Hf₁₅NbO₃₂ [P1] by DFT-r2SCAN → volume of the unit cell (48 atoms) 552.5 Å³
CaNi2InZn2 [P-3m1] by HSE03 → volume of the conventional unit cell (Z = 1) 107.1 Å³
BiAlTeO₆ [P312] by DFT-PBEsol → unit cell volume (9 atoms) 112.2 Å³, volume per atom 12.47 Å³
TiNbCrN₃ [P3m1] by revTPSS → volume of the conventional unit cell 58.10 Å³, number of formula units Z 1